DFT results

## AlBN2 (space group P-6m2)
rev-vdW-DF2 results
cell volume V (Z = 1): 45.09 Å³
volume per atom: 11.27 Å³

## MgZn3O4 (space group Pm-3m)
WC results
cell volume V (8 atoms): 77.16 Å³
volume per atom: 9.645 Å³

## Co6Ni9Ga (space group R-3m)
DFT-r2SCAN results
cell volume V (hexagonal axes): 516.0 Å³
number of atoms in the cell: 48

## GaAl4N2Sb3 (space group I-4m2)
DFT-PBEsol results
cell volume V: 387.2 Å³
number of formula units Z: 2

## AuZn (space group I41/amd)
DFT-r2SCAN results
cell volume V: 125.2 Å³
number of formula units Z: 4

## YNi2Ge2 (space group I4/mmm)
r2SCAN+rVV10 results
cell volume V: 157.4 Å³
number of formula units Z: 2
volume per atom: 15.74 Å³

## hexagonal Na3Bi (space group P63/mmc)
DFT-PBEsol results
cell volume V: 243.6 Å³
number of atoms in the cell: 8

## copper aluminum ditelluride (CuAlTe2) (space group Pmm2)
DFT-r2SCAN results
cell volume V (Z = 1): 109.5 Å³

## A15 V3Sb
PET-OMat-S (machine-learned potential) results
cell volume V (8 atoms): 120.1 Å³

## V2Co5Si3 (space group I4/m)
DFT-r2SCAN results
cell volume V (40 atoms): 441.6 Å³

## ZrMoGe (space group Pnma)
r2SCAN+rVV10 results
cell volume V: 208.0 Å³
number of atoms in the cell: 12
volume per atom: 17.33 Å³

## RhCu3Al8 (space group C2)
MACE-MPA-0 (machine-learned potential) results
cell volume V: 361.8 Å³
number of formula units Z: 2

## KSrNb2O6 (space group P4/mmm)
DFT-r2SCAN results
cell volume V (10 atoms): 129.6 Å³

## Pb3Ge5Br16 (space group Cm)
r2SCAN+rVV10 results
cell volume V (48 atoms): 1578 Å³
volume per atom: 32.88 Å³

## ScInGa2O6 (space group R3)
MACE-MPA-0+D3(BJ) (machine-learned potential) results
cell volume V (hexagonal axes, 30 atoms): 329.4 Å³

## Y4Ru4Ga (space group C2/m)
MACE-MPA-0 (machine-learned potential) results
cell volume V (18 atoms): 386.3 Å³

## Sc2GeTe (space group R-3m)
DFT-r2SCAN results
cell volume V (hexagonal axes): 280.8 Å³
number of atoms in the cell: 12

## Ag2ZnSnS3 (space group Ima2)
r2SCAN+rVV10 results
cell volume V: 587.7 Å³
number of formula units Z: 4
volume per atom: 20.99 Å³

## NiCu4 (space group I4/m)
DFT-r2SCAN results
cell volume V (Z = 2): 111.8 Å³

## HfPtSi2 (space group Pmn21)
PET-OMAD-S (machine-learned potential) results
cell volume V: 121.7 Å³
number of atoms in the cell: 8
volume per atom: 15.21 Å³

## Ta2VMo3 (space group P4/mmm)
DFT-PBEsol results
cell volume V (Z = 1): 93.48 Å³

## tungsten ditelluride (WTe2) (space group R3m)
rev-vdW-DF2 results
cell volume V (hexagonal axes, 9 atoms): 232.8 Å³

## PtPd2Ge4 (space group R-3m)
DFT-HSE06 results
cell volume V (hexagonal axes, 21 atoms): 365.1 Å³
volume per atom: 17.38 Å³

## CsLiCdO2 (space group P3m1)
DFT-PBEsol results
cell volume V: 82.53 Å³
number of atoms in the cell: 5
volume per atom: 16.51 Å³